Computed values

Mg2Rh3Si (space group Cmmm), neutral Mg vacancy (next to 4 Mg, 8 Rh and 2 Si), 36-atom cell by r2SCAN+SOC -> D(E) averaged from about 0.4 eV below to about 0.4 eV above EF 0.297 states/eV per atom
hexagonal Tl2GeO3 (space group P6_3/m) by hybrid DFT (HSE06) -> calculated Eg 3.31 eV
Pd3Ni, (0001)-cut slab, ~9 Å thick by PBEsol+DMFT -> largest lasting magnetic moment of any d shell in the paramagnetic regime 0.924 μ_B, largest unscreened (instantaneous) d-shell local moment 1.046 μ_B
tetragonal CuAlOTe (space group P4/nmm) by r2SCAN+rVV10 -> intermediate-to-maximum principal plasma frequency ratio 1, fraction of incident solar radiation absorbed by a flat surface 47 %, T_vis (daylight, 10 nm thick film) 48 %, plasmonic quality factor −ε1/ε2 at 1064 nm 1.58, reflectance at 1064 nm 73 %, polarization-dependent reflectance difference (1064 nm) 52 points
Pd3WSSe4 (space group P3m1) by r2SCAN+rVV10 -> calculated Eg 0.00 eV
KSbN2 (space group I-42d) by r2SCAN+rVV10 -> bulk modulus B0 69 GPa
monoclinic Cu3Ga3Te4Se2 (space group C2), Cu-site Co (Co(Cu)), Wyckoff site 4c, atomic coordinates 0.13, 0.51, 0.38 by r2SCAN+rVV10 with HSE06 band edges (remark: further charges may be stable) -> zero-phonon line energy E_ZPL for capture of an electron by the defect with charge +1 0.87 eV, relaxation energy for electron capture in charge state +1 0.14 eV, mean phonon energy of the q → q − 1 electron-capture transition with q = +1 17 meV, lower bound on the Huang–Rhys factor S for electron capture in charge state +1 7.8, classical barrier height Eb for radiationless electron capture at defect charge +1 1.00 eV, Eem (radiative e⁻ capture, initial charge +1) 0.74 eV
MnGaCr2Te6 (space group R3) by r2SCAN+rVV10 -> Mn 3d PDOS at EF (states/eV/Mn atom) 0.20, Ga 4s PDOS at EF (states/eV/Ga atom) 0.019, Ga 4p PDOS at EF (states/eV/Ga atom) 0.051, Cr 3d PDOS at EF (states/eV/Cr atom) 0.21, Te 5s PDOS at EF (states/eV/Te atom) 0.014, Te 5p PDOS at EF (states/eV/Te atom) 0.23
orthorhombic Ti6IrN4 (space group Cmcm) by DFT (r2SCAN) -> ρλ product along the least favorable axis 20.2 ×10⁻¹⁶ Ω m²
TaS5 (space group P21/m) by r2SCAN+rVV10 -> main component Vzz of the EFG tensor at Ta 4.14 ×10²¹ V/m², EFG asymmetry parameter η at the Ta site 0.83, magnitude of the Ta quadrupole coupling constant 317 MHz, highest-frequency Ta NQR line 63.0 MHz
Mn2VSe4 (space group C2/m) by DFT (r2SCAN) -> plasma frequency 2.00 eV, r.m.s. Fermi speed 2.79 ×10⁵ m/s, product of electrical resistivity ρ and carrier mean free path λ 37.7 ×10⁻¹⁶ Ω m², minimum plasma energy ħω_p 1.66 eV, maximum plasma frequency 2.23 eV, ρ0λ along the best axis 31.8 ×10⁻¹⁶ Ω m²
tetragonal NiSiBO4 (space group I-4) by r2SCAN+U -> elastic shear modulus 72 GPa, Young's modulus E 183 GPa
film of monoclinic Al2O3(100) on δ-UO3(100) by r2SCAN+rVV10 with HSE06 band edges -> valence band offset of the film with respect to the substrate 0.593 eV, conduction band offset of the film with respect to the substrate 4.89 eV
tetragonal Ti6CON (space group P4_2nm) by DFT (r2SCAN) -> main component Vzz of the EFG tensor at C 0.67 ×10²¹ V/m², EFG asymmetry parameter η at the C site 0.57, main component Vzz of the EFG tensor at O -0.11 ×10²¹ V/m², EFG asymmetry parameter η at the O site 0.13, magnitude of the O quadrupole coupling constant 0.070 MHz, highest-frequency O NQR line 0.021 MHz
film of orthorhombic SrSi6N8(010) on monoclinic TaON(100) by r2SCAN+rVV10 -> work of separation W_sep 2.11 J/m², minimum interfacial distance 1.64 Å, interfacial dipole energy -0.0917 eV
tetragonal iron trialuminide (space group P4_2/mnm), holes by r2SCAN+SOC (remark: The undoped crystal's own electrons and holes change the coefficient by 10 μV/K or more up to 10¹⁸ per cm³ at 300 K, up to 10¹⁹ at 600 K and up to 10²⁰ at 900 K, and the second set's often at heavier doping and lower temperature too. Those values hang on the gap, and on giving electrons and holes the same relaxation time. HSE06 gives these bands a gap of 0.65 eV) -> Seebeck coefficient at 600 K and a carrier concentration of 1e+18 cm⁻³ 139 μV K⁻¹, Seebeck coefficient at 600 K and a carrier concentration of 1e+19 cm⁻³ 228 μV K⁻¹, Seebeck coefficient at 600 K and a carrier concentration of 1e+20 cm⁻³ 198 μV K⁻¹, Seebeck coefficient at 600 K and a carrier concentration of 1e+21 cm⁻³ 65 μV K⁻¹
La2NiSb4 (space group P-4m2) by PBEsol+SOC -> superconducting transition temperature for μ* = 0.10 0.42 K, superconducting transition temperature for μ* = 0.16 0.00 K
Rb2PuAs2O6 (space group C2/m) by DFT (r2SCAN) -> energy above the ground-state hull 54 meV per atom, cohesive energy Ec 4.62 eV/atom, ρ 4.82 g/cm^3, SOC-corrected formation energy -2.127 eV/atom
rhombohedral CuCdF6 (space group R-3) by DFT (r2SCAN) -> ρλ product along the least favorable axis 101 ×10⁻¹⁶ Ω m², degree of spin polarization of the current 100 %
β-gallium oxide (space group C2/m), Mg–Ge defect pair (Mg(Ga)–Ge(Ga)) by PBE0 -> pairing energy (positive means attraction) for (Ge(Ga)–Mg(Ga))^{•} formed from Ge(Ga)^{•} + Mg(Ga)^{×} 0.16 eV, pairing energy (positive means attraction) for (Ge(Ga)–Mg(Ga))^{×} formed from Ge(Ga)^{•} + Mg(Ga)′ 0.48 eV
ZnCrTiS4 (space group Imma) by DFT (r2SCAN) -> square root of the a-axis mean-square displacement of Ti at 298 K 0.088 Å, root mean square displacement (RMSD) of Ti along the crystallographic b axis at 298 K 0.090 Å, √⟨u_c²⟩ of Ti at 298 K 0.090 Å, square root of the a-axis mean-square displacement of S at 298 K 0.084 Å, root mean square displacement (RMSD) of S along the crystallographic b axis at 298 K 0.084 Å, √⟨u_c²⟩ of S at 298 K 0.086 Å
rhombohedral AgInAu2Sn2 (space group R3m) by mBEEF -> D(E) averaged from about 0.2 eV below to about 0.2 eV above EF 0.309 states/eV per atom
trigonal Fe7Ni2 (space group P-3m1), biaxially strained by +2.4% in the (0001) plane by hybrid DFT (HSE06) -> D(E) averaged from about 0.2 eV below to about 0.2 eV above EF 0.278 states/eV per atom, DOS spin polarization near EF -19.81 %, maximum local spin moment 3.228 μ_B
hexagonal Sc3O (space group P6_322) by Meep, on r2SCAN -> extinction ratio of the wire grid at 365 nm 16.6 dB, wire-grid transmission for the passed polarisation at 365 nm 63 %
triclinic C12H10Cu3I3N6 (space group P-1) by r2SCAN+rVV10 -> valence band DOS mass 6.6 m_0, Nv at 300 K 4.3e+20 cm^-3, energy separation ΔE to the next valence band 0.00 eV
amorphous Te-Sb-Se (33 at.% Sb and 32 at.% Se, balance Te) by r2SCAN with HSE06's shift (remark: a learned potential made the glass) -> RI at 1550 nm 4.393
orthorhombic Li2NbCl6 (space group Pnnm) by DFT (r2SCAN) -> energy above the ground-state hull 22 meV per atom, cohesive energy Ec 3.69 eV/atom, ρ 2.64 g/cm^3
tetragonal Pt6InSi (space group P4/mmm) by DFT (PBEsol) -> bulk modulus B0 244 GPa
Cd5HgO6 (space group C2/m) by DFT (r2SCAN) -> ΔEf -1.08 eV/atom
trigonal Hf2Ti2P (space group P-3m1) by MGGAC -> D(E) averaged from about 0.2 eV below to about 0.2 eV above EF 0.694 states/eV per atom
orthorhombic La4SnCSb (space group Cmcm) by DFT (r2SCAN) -> ρλ product along the least favorable axis 73.8 ×10⁻¹⁶ Ω m², degree of spin polarization of the current 8 %
orthorhombic zinc orthotitanate (space group Imma), (110) surface, a half layer of Zn termination above ZnTiO4 by DFT (r2SCAN) -> surface energy 1.00 J/m²